PET-OMAD predicts that m-hafnium dioxide (temperature: 300) has a phonon thermal conductivity in the direction of highest conductivity at 300 K from Boltzmann transport calculations with an ML potential of 12.37 W/(m·K), a lattice contribution to the thermal conductivity at 300 K, minimized over direction (Boltzmann equation, ML interatomic potential) of 9.27 W/(m·K), an anisotropy factor κ$_{lat}$(max)/κ$_{lat}$(min) at T = 300 K from the BTE with MLIP force constants of 1.33, an average lattice thermal conductivity without isotope scattering at 300 K from the Boltzmann transport equation with a machine-learned interatomic potential of 11.22 W/(m·K), an average phonon linewidth as a percentage of frequency at 300 K from a BTE calculation with a machine learning potential (MLP) of 1.5 % and a cutoff MFP giving half of the total lattice thermal conductivity at 300 K by the BTE with a machine-learned force field of 27.5 nm.